Calculated properties

| crystal | symmetry | theory | remark | result |
|---|---|---|---|---|
| monoclinic Fr$_{2}$Pd$_{2}$AuAs$_{2}$ | C2/m | r²SCAN+rVV10 | - | volume of the unit cell 442.4 Å³; number of formula units Z 2 |
| rhombohedral bismuth orthoborate | R-3c | HSE06 | - | unit-cell volume (hexagonal axes) 390.6 Å³; number of atoms in the cell 30; volume per atom 13.02 Å³ |
| trigonal BaCa$_{17}$Ga$_{18}$Se$_{18}$S$_{27}$ | P3m1 | vdW-DF-cx | - | volume of the conventional unit cell (81 atoms) 1957 Å³; volume per atom 24.16 Å³ |
| monoclinic YScTa$_{2}$O$_{8}$ | C2 | MACE-MPA-0 (machine-learned potential) | - | volume of the unit cell (Z = 2) 288.0 Å³ |
| orthorhombic Pb$_{3}$CdTe$_{2}$S$_{2}$ | Pmmm | SevenNet-l3i5 (machine-learned potential) | - | unit-cell volume 239.9 Å³; number of formula units Z 1 |
| bct elemental silicon | I4/mmm | GFN1-xTB (tight binding) | - | cell volume (8 atoms) 185.1 Å³; volume per atom 23.14 Å³ |
| monoclinic Ta$_{2}$Nb$_{2}$Au | C2/m | HISS | - | unit cell volume (10 atoms) 178.0 Å³ |
| orthorhombic MoCr$_{2}$Si$_{6}$ | C222 | PBE | - | cell volume V 225.0 Å³; number of atoms in the cell 18 |
| Ge4SSe3 | R-3m | PET-OMat-S (machine-learned potential) | - | unit-cell volume (hexagonal axes) 529.7 Å³; number of formula units Z 3; volume per atom 22.07 Å³ |
| orthorhombic Eu$_{2}$CdAsSb | Cmc2$_{1}$ | PET-OMat-S (machine-learned potential) | - | unit cell volume (20 atoms) 601.2 Å³ |
| MgAuSb | F-43m | PBEsol | - | unit cell volume (Z = 4) 269.0 Å³ |
| Cs3BiBr6 | Fm-3m | PBEsol | - | volume of the conventional unit cell 1859 Å³; number of formula units Z 4; volume per atom 46.47 Å³ |
| monoclinic Mg$_{2}$Sc$_{2}$O$_{5}$ | C2/m | r2SCAN | - | unit-cell volume (36 atoms) 400.3 Å³ |
| tetragonal Sr$_{2}$NiTeO$_{6}$ | I4/m | MACE-MPA-0 (machine-learned potential) | not the ground state | cell volume V (20 atoms) 259.9 Å³ |
| MgSi2B2 | P-3m1 | r²SCAN+rVV10 | - | unit-cell volume 61.10 Å³; number of atoms in the cell 5 |
| tetragonal HgCd$_{2}$ | I4/mmm | r2SCAN | - | volume of the conventional unit cell 136.9 Å³; number of atoms in the cell 6; volume per atom 22.82 Å³ |